Calculated properties

According to DFT-r2SCAN, Hf₄Mn₃Cu (space group Pmmm, orthorhombic) has an electron occupation of the 5d subshell per hafnium atom of 3.2, an occupied Hf 5d band centre relative to E_F of -2.10 eV, an electron occupation of the 3d subshell per manganese atom of 5.7, an occupied Mn 3d band centre relative to E_F of -2.32 eV, an electron occupation of the 3d subshell per copper atom of 9.6 and an occupied Cu 3d band centre relative to E_F of -3.48 eV.